[r²SCAN+rVV10 with HSE06 band edges] bilayer with Mg(OH)₂ on top of GaS (remark: this method failed a lab check: barrier for holes): valence band offset of GaS with respect to Mg(OH)₂ = -1.17 eV
[r²SCAN+rVV10 with HSE06 band edges] bilayer with Bi₂Te₂S on top of PtSe₂ (remark: this method failed a lab check: barrier for holes): valence band offset of PtSe₂ with respect to Bi₂Te₂S = -0.210 eV
[r²SCAN+rVV10 with HSE06 band edges] bilayer with MoS₂ on top of MgAl₂S₄ (remark: this method failed a lab check: barrier for holes): valence band offset of MgAl₂S₄ with respect to MoS₂ = 0.276 eV
[r²SCAN+rVV10 with HSE06 band edges] bilayer with antimonene on top of Mo₀.₇₅W₀.₂₅Te₂ (remark: this method failed a lab check: barrier for holes): valence band offset of Mo₀.₇₅W₀.₂₅Te₂ with respect to antimonene = -0.123 eV